DFT results

## SrNaP (P-62m, #189)
r2SCAN+rVV10, with polar phonons by Feynman's polaron results
electron large-polaron effective mass: 0.376 mₑ

## Ba3NaN (P6_3/mmc, #194)
DFT (PBE) results
ΔHf: -0.3 eV/atom

## PbTi(BO3)2 (R-3)
HSE06 hybrid DFT results
theoretical energy gap: 4.0 eV

## SnSiO4 (Ima2)
HSE06@PBE results
theoretical energy gap: 4.3 eV